DFT-HSE06 predicts that MoO2F in Cm has a maximum absolute site-projected moment within Mo spheres of 0.55 μB.
DFT-r2SCAN predicts that triclinic Mg-Au-Ga compound Mg4Au2Ga3 in P-1, triclinic has a ħω_p of 5.63 eV, a √⟨v_F²⟩ of 9.22 ×10⁵ m/s, a ρ·λ of 15.1 ×10⁻¹⁶ Ω m², a smallest principal plasma frequency of 4.90 eV, a largest intraband plasma frequency of 6.25 eV and a resistivity scaling figure of merit ρλ for the best axis of 12.7 ×10⁻¹⁶ Ω m².
DFT-r2SCAN predicts that rhombohedral Ba2Cu2PtO6 (barium copper platinum oxide) in R-3m, rhombohedral has an ab-plane hole mass of 4.0 m₀.
DFT-r2SCAN gives tetragonal CuOSY in P4/nmm, tetragonal a per-atom electron population of the occupied Y(4d) states of 1.3, an Y 4d-band center vs. VBM (occupied states) of -4.26 eV, a per-atom electron population of the occupied Cu(3d) states of 9.8, a Cu 3d-band center vs. VBM (occupied states) of -2.10 eV, a per-atom electron population of the occupied O(2p) states of 4.9 and an O 2p-band center vs. VBM (occupied states) of -3.80 eV.